- PdK2TeO5 (Cmcm): r²SCAN net magnetization 0.00 μ_B/atom
- PbPtSe2 (P-3m1): HSE net magnetization 0.00 μ_B/atom
- BaFe2O4·H2O (Cm): r²SCAN+rVV10 net magnetization 0.00 μ_B/atom
- cesium hexafluoroniobate (R3m): GGA-PBE net magnetization 0.00 μ_B/atom
- InBiS2 (R-3m): r²SCAN+rVV10 net magnetization 0.00 μ_B/atom
- K2SiAs2 (Ibam): r²SCAN+rVV10 net magnetization 0.00 μ_B/atom
- LaBN (Cmcm): r²SCAN net magnetization 0.00 μ_B/atom
- La3Cu3O7 (Cm): r²SCAN (remark: the magnetic order is undecided) net magnetization 0.15 μ_B/atom
- RuNiLaBaO6 (Cm): r²SCAN+U net magnetization 0.00 μ_B/atom
- Bi4Cd2Ra2Na (Cmce): r²SCAN+rVV10 net magnetization 0.00 μ_B/atom
- KNi2S2 (I4/mmm): GGA-PBE net magnetization 0.00 μ_B/atom
- NiRbIO6 (P312): GGA-PBE net magnetization 0.00 μ_B/atom
- Sc2O2(OH)F (Pm): r²SCAN net magnetization 0.00 μ_B/atom
- VFe5Li3F18 (P321): r²SCAN+U net magnetization 0.74 μ_B/atom
- Au2Cs2TeS (Pmm2): r²SCAN net magnetization 0.00 μ_B/atom
- Lu3Th (Pm-3m): r²SCAN net magnetization 0.00 μ_B/atom
- heazlewoodite-type trinickel diselenide: GGA-PBE net magnetization 0.00 μ_B/atom
- HgTl2O2 (P-3m1): r²SCAN+rVV10 net magnetization 0.00 μ_B/atom
- NbGaPb2O6 (Amm2): r²SCAN net magnetization 0.00 μ_B/atom
- Fe6Li4O11 (C2): HSE net magnetization 0.00 μ_B/atom
- NbAcO4 (I41/a): r²SCAN+rVV10 net magnetization 0.00 μ_B/atom
- InAgNa2F7 (Imma): r²SCAN net magnetization 0.00 μ_B/atom
- manganese tribromide (R-3c): r²SCAN+U+rVV10 net magnetization 1.00 μ_B/atom
- Ba2TaCu3P4 (P42/nnm): r²SCAN net magnetization 0.00 μ_B/atom